| Formula | Space group | Method | Calculated energy gap [eV] |
|---|---|---|---|
| LiBrO4·H2O | C2/c | HSE06 | 5.67 |